Task: estimate the r2SCAN result for ZnIn12Bi3 [P4/mmm].
Answer: interband ε_2 at 3 eV 9.0 and interband ε_2 at 5 eV 1.5

Q: What does HSE12s+SOC give for the (11-20) face of FrKCl2 [R-3m, rhombohedral] (4.7 Å thick layer)?
A: The CBM depth below vacuum is 1.2 eV.

Q: What does r2SCAN give for LaTh3Al8 [P6/mmm]?
A: The cell volume per atom is 24 Å³ per atom.

Q: What does r2SCAN give for Pd5Au2Al [I4/mmm, tetragonal] (remark: metallic, and in good metals electrons carry most of the heat)?
A: The ratio of bulk modulus to shear modulus is 4.19, the longitudinal sound velocity is 4.23 km/s, the S-wave velocity V_S is 1.80 km/s, the average sound velocity is 2.03 km/s, the Debye temperature is 244 K and the κ_min is 0.71 W m⁻¹ K⁻¹.

Q: What does r2SCAN give for HfCo4Ag [F-43m, cubic]?
A: The magnetisation μ_0M is 0.87 T and the spin polarization of the density of states at the Fermi level is -52 %.

Task: estimate the r2SCAN result for ScPd6Sb2 [C2/m, monoclinic].
Answer: 450 nm reflectance 47 %, 550 nm reflectance 47 %, 633 nm reflectance 51 % and 650 nm reflectance 52 %

Task: estimate the r2SCAN result for Ni6InTe2 [I4mm].
Answer: formation energy -0.1 eV atom⁻¹

Task: estimate the PBEsol result for MgCu2SiS2Se2 [C2, monoclinic].
Answer: electron band mass 0.17 m0

Q: What does TASK give for BeCdSe2 [Pmn2_1, orthorhombic]?
A: The electron band mass is 0.23 m0.

Q: What does SevenNet-l3i5 (machine-learned potential) give for Zr3TaAl2C2 [P-3m1]?
A: The elastic stiffness constant C44 is 70.41 GPa, the Poisson's ratio (Voigt–Reuss–Hill average) is 0.295, the longitudinal acoustic velocity (polycrystalline average) is 5.751 km/s, the transverse elastic wave velocity in the polycrystal is 3.101 km/s and the elastic Debye temperature θ_D is 401.8 K.

Q: What does r2SCAN with HSE06 band edges give for Li on Sr's site in SrB2S4 [P21/c] (in the growth that favours it most) (remark: further charges may be stable)?
A: The E_form (E_F at midgap) is -0.27 eV.

Task: estimate the r2SCAN result for MgNi2Al2 [P4/mbm].
Answer: lightness in the CIE L*a*b* color space 80, colour parameter a* 1, yellowness (b*) 4 and C*_ab 5